DFT results

1. monoclinic Al₂Ca₄O₁₁Si₂ (Cc, monoclinic), temperature: 300: HSE06 hybrid DFT largest principal value of the lattice thermal conductivity tensor at 300 K (HSE06) 2.56 W/(m·K), κL,avg (300 K, isotopically pure, BTE, HSE06) 2.31 W/(m·K), relative contribution of four-phonon processes to the scattering of heat-carrying modes at 300 K, from the Boltzmann transport equation with HSE06 17.0 %, mean free path above which phonons carry half of the heat at 300 K (Boltzmann transport, HSE06) 1.7 nm, lattice thermal conductivity κa at 300 K (Boltzmann transport, HSE06 hybrid functional) 2.31 W/(m·K), phononic thermal conductivity κph parallel to the crystallographic b axis at 300 K from the BTE at the HSE06 level 2.56 W/(m·K)
2. hexagonal BABF (P-62c, hexagonal), silicon replacing boron: r2SCAN with HSE06 band edges (remark: further charges may be stable) zero-phonon transition energy for hole capture by the q = -1 defect 5.81 eV, structural relaxation energy after a defect of charge -1 captures a hole 1.65 eV, ⟨ħω⟩ (h⁺ capture, initial q = -1) 71 meV, lower limit on the Huang–Rhys factor for hole capture by a center of charge -1 23.3, classical nonradiative hole-trapping barrier (defect charge -1 before capture) 2.63 eV, peak photon energy emitted if hole capture by the -1 charge state is radiative 4.16 eV
3. orthorhombic Sr₁₀Fe₁₀O₂₉ (strontium iron oxide) (Pmmm, orthorhombic): r2SCAN meta-GGA shear modulus G 93 GPa, modulus of elasticity 233 GPa
4. B20 nickel monosilicide: DFT-LDA lowest Γ-point phonon frequency excluding acoustic modes (imaginary reported as negative) 116.6 cm⁻¹
5. tetragonal Cl₄IRb (I4/mcm, tetragonal): r2SCAN+rVV10 E_hull 12 meV per atom, E_coh per atom 2.31 eV atom⁻¹, ρ 2.95 g cm⁻³, ΔEf with SOC -1.059 eV atom⁻¹
6. monoclinic BaSb₂Se₄ (P2₁/c, monoclinic), fluorine replacing selenium, crystallographic site 4e at (0.23, 0.16, 0.57), synthesis conditions most favoring the defect: r2SCAN+rVV10 with HSE06 band edges formation energy at the VBM for charge state +1 0.36 eV, formation energy at the VBM for charge state 0 1.41 eV, formation energy at the VBM for charge state -1 2.06 eV
7. tetragonal AgAlSnTe₄ (silver aluminum tin telluride) (I-4, tetragonal): r2SCAN+rVV10 mean vibrational wavenumber of the Ag sublattice 79 cm⁻¹, mean vibrational wavenumber of the Al sublattice 274 cm⁻¹, mean vibrational wavenumber of the Sn sublattice 131 cm⁻¹, mean vibrational wavenumber of the Te sublattice 101 cm⁻¹
8. cubic ReSSe (F-43m, cubic): r2SCAN meta-GGA effective mass of electrons 0.42 m_0
9. iron-hafnium-cobalt glass (73 at.% Fe, 15 at.% Hf and 12 at.% Co): r2SCAN meta-GGA (remark: a learned potential made the glass) mass density 9.384 g cm⁻³, average CN 12.58, bond length averaged over all bonds 2.663 Å, formation energy relative to the pure elements 0.031 eV atom⁻¹
10. hexagonal C₂SbY₃ (P6₃/mmc, hexagonal): r2SCAN meta-GGA mean interband ε″ (800–2500 nm) 12
11. hexagonal SmPdAs (samarium palladium arsenide) (P6₃mc, hexagonal), conduction electrons: r2SCAN + SOC (remark: The undoped crystal's own electrons and holes change the coefficient by 10 μV/K or more up to 10²¹ per cm³ at 300 K, up to 10²¹ at 600 K and up to 10²¹ at 900 K, and the second set's often at heavier doping and lower temperature too. Those values hang on the overlap, and on giving electrons and holes the same relaxation time. r2SCAN can close a real gap. In the DFT code and without spin-orbit coupling, HSE06 gives these bands no gap) Seebeck coefficient at 600 K and a carrier concentration of 1e+18 cm⁻³ -12 μV/K, Seebeck coefficient at 600 K and a carrier concentration of 1e+19 cm⁻³ -13 μV/K, Seebeck coefficient at 600 K and a carrier concentration of 1e+20 cm⁻³ -18 μV/K, Seebeck coefficient at 600 K and a carrier concentration of 1e+21 cm⁻³ -54 μV/K
12. rock-salt TlBr (Fm-3m): r2SCAN+rVV10 11 component of the elastic stiffness tensor in Voigt notation 52.8 GPa, 12 component of the elastic stiffness tensor in Voigt notation 6.7 GPa, 44 component of the elastic stiffness tensor in Voigt notation 1.8 GPa